With LDA, we obtain for GdNO5H2 (space group No. 4) an enthalpy of formation of -1.85 eV/atom.